Crystal; Symmetry; Functional; Result
Cd4N2Te; R3; r²SCAN; unit-cell volume (hexagonal axes, 21 atoms) 595.8 Å³
L12 Ni₃Al; -; optB88-vdW; unit-cell volume (4 atoms) 45.12 Å³